Calculated properties

| crystal | space group | theory | result |
|---|---|---|---|
| rhombohedral BaGeF6 (barium hexafluorogermanate) | #166 | PBE+D3 | unit cell volume (hexagonal axes, Z = 3) 351.0 Å³; volume per atom 14.62 Å³ |
| tetragonal Sc2InN3 | #139 | SCAN | unit cell volume 142.0 Å³; number of atoms in the cell 12 |
| orthorhombic GaAl6 | #57 | DFT (r2SCAN) | unit cell volume (28 atoms) 481.0 Å³ |
| orthorhombic Zr12Sn2TaMoO32 | #42 | DFT (r2SCAN) | unit cell volume 2202 Å³; number of atoms in the cell 192 |
| monoclinic Mn5VO8 | #12 | r²SCAN+U | unit cell volume (28 atoms) 314.4 Å³ |
| orthorhombic Co2C (dicobalt carbide) | #58 | DFT (r2SCAN) | unit cell volume (6 atoms) 54.06 Å³ |
| rhombohedral AgLaO2 | #166 | SevenNet-0 (machine-learned potential) | unit cell volume (hexagonal axes, Z = 3) 237.8 Å³ |
| triclinic Ca2Sb2O7 (calcium pyroantimonate) | #2 | r²SCAN+rVV10 | unit cell volume 323.7 Å³; number of atoms in the cell 22 |
| fcc aluminum | - | rSCAN | unit cell volume (4 atoms) 64.01 Å³ |
| hexagonal HfTaNi6 | #187 | MACE-MPA-0 (machine-learned potential) | unit cell volume 100.9 Å³; number of atoms in the cell 8 |
| TiCrN | P4/nmm | DFT (PBEsol) | unit cell volume (6 atoms) 60.64 Å³ |
| tetragonal NbPd15Sn4 | #123 | DFT (r2SCAN) | unit cell volume 317.4 Å³; number of atoms in the cell 20 |
| rhombohedral TiFeO3 | #160 | PET-OMat-S (machine-learned potential) | unit cell volume (hexagonal axes, Z = 3) 229.1 Å³ |
| rutile-type zirconia | - | DFT (r2SCAN) | unit cell volume 77.31 Å³; number of formula units Z 2; volume per atom 12.89 Å³ |
| Pb5SnS3Se3 | Cm | PET-MAD-S 1.6 (machine-learned potential) | unit cell volume (Z = 2) 667.8 Å³ |
| monoclinic Sc2SiGeO7 | #8 | rigid-ion Morse (force field) | unit cell volume 266.9 Å³; number of formula units Z 2 |
| monoclinic SrYTiN3 | #15 | DFT (r2SCAN) | unit cell volume (48 atoms) 737.3 Å³; volume per atom 15.36 Å³ |
| tetragonal CrFe2GaC | #123 | DFT (r2SCAN) | unit cell volume 57.25 Å³; number of atoms in the cell 5 |
| RuV3O9 | C2/c | PBE+U | unit cell volume (Z = 4) 846.6 Å³ |
| monoclinic CuAuF5 | #15 | r²SCAN+rVV10 | unit cell volume (28 atoms) 364.3 Å³ |
| monoclinic CaV3O8 | #12 | PET-OMat-S (machine-learned potential) | unit cell volume 338.1 Å³; number of formula units Z 2 |
| beta-platinum(II) iodide | - | DFT (PBEsol) | unit cell volume 378.0 Å³; number of formula units Z 4 |
| tetragonal Pt5InAl4 | #123 | MACE-MPA-0 (machine-learned potential) | unit cell volume 153.9 Å³; number of formula units Z 1 |
| tetragonal YPdBe3 | #107 | DFT (PBEsol) | unit cell volume 138.8 Å³; number of atoms in the cell 10 |